Computed values

Within r2SCAN meta-GGA, hexagonal CaCu₂Al intermetallic [P6₃/mmc] is found to have a magnetic moment per formula unit of 0.00 μB. Within PBE+D3(BJ), trigonal Zr₂VSe₃Te₃ [P3m1] (remark: another spin order may be lower) is found to have a magnetic moment of 1.2 μB per formula unit. cubic La₁₂Fe₆Sn intermetallic [Im3̄] was studied in r2SCAN meta-GGA, where its magnetic moment per formula unit equals 0.00 μB. C14 YOs₂ [P6₃/mmc] was studied in LAK, where its net moment per formula unit equals 0.71 μB. trigonal K₃Na(SeS)(CO₃) [P3m1] was studied in r2SCAN meta-GGA, where its magnetic moment equals 0.00 μB per formula unit. monoclinic nickel manganese fluoride (NiMnF₄) [P2] was studied in r2SCAN+U, where its net moment equals 5.00 μB/formula unit. Within GGA-PBE, orthorhombic SrCaZrMnO₆ [Pmmm] (remark: another spin order may be lower) is found to have a magnetic moment per formula unit of 3.0 μB. orthorhombic rubidium copper tantalum sulfide (Rb₂CuTaS₄) [Fddd] was studied in r2SCAN meta-GGA, where its magnetic moment equals 0.00 μB per formula unit. cubic Mg₃Ga intermetallic [Pm3̄m] was studied in r2SCAN meta-GGA, where its magnetic moment equals 0.00 μB per formula unit. Within r2SCAN meta-GGA, perovskite-type DyRh₃B (remark: 4f moments left out; the magnetic order is undecided) is found to have a magnetic moment of 0.53 μB/formula unit. Within r2SCAN meta-GGA, tetragonal titanium vanadium nitride (Ti₃VN₄) [I4/mmm] is found to have a net magnetic moment of 0.00 μB per formula unit. monoclinic Au₂TeS [Cm] was studied in r2SCAN+rVV10, where its magnetic moment per formula unit equals 0.00 μB.